Calculated properties

[PET-OMAD-S (machine-learned potential)] ordered Sc0.5In0.5N (R3m, No. 160): volume of the unit cell (hexagonal axes, 12 atoms) = 177.8 Å³
[r2SCAN+rVV10] Cu2Si2S5 (Cmc21): unit-cell volume = 672.1 Å³, number of atoms in the cell = 36
[r2SCAN] LuAgF4 (P4/nbm): unit cell volume = 166.7 Å³, number of atoms in the cell = 12, volume per atom = 13.89 Å³
[PBE] Hg (P6/mmm, No. 191): conventional cell volume = 90.48 Å³, number of atoms in the cell = 3